According to r2SCAN+rVV10, the (110) surface of SrGaAlTe4 in P4/nbm (ending in half a plane of Sr over Te) has a mean tensile surface stress (τ11 + τ22)/2 of -0.2 N/m.
According to r²SCAN, the (11-1) surface of CoIn2 in P-1 (ending in In over Co) has a mean tensile surface stress (τ11 + τ22)/2 of 1.5 N/m.
According to r²SCAN, La3Co2Al3(001) surface in C2/m, No. 12 (a half layer of Al termination above La) has a mean tensile surface stress (τ11 + τ22)/2 of 1.3 N/m.
According to r²SCAN, Tb2Rh3Sn5(100) surface in Cmc21, No. 36 (Tb2Rh3Sn5 termination above Tb2Rh3Sn5) has a mean tensile surface stress (τ11 + τ22)/2 of 2.1 N/m.
According to r2SCAN+rVV10, K2Na3SiP3(100) surface in Pnma, No. 62 (K termination above Na) has a mean tensile surface stress (τ11 + τ22)/2 of 0.5 N/m.
At the r²SCAN level, ScNiAl2(001) surface in Cmcm, No. 63 (Al termination above ScNi) shows a mean tensile surface stress (τ11 + τ22)/2 of 1.5 N/m.
At the r²SCAN level, PtAsP(210) surface in P213, No. 198 (P termination above P and 2 Pt) shows a mean tensile surface stress (τ11 + τ22)/2 of 0.9 N/m.
At the r2SCAN+rVV10 level, La6P5F(001) surface in C2/m, No. 12 (a half layer of P2F termination above 3 La) shows a mean tensile surface stress (τ11 + τ22)/2 of -0.2 N/m.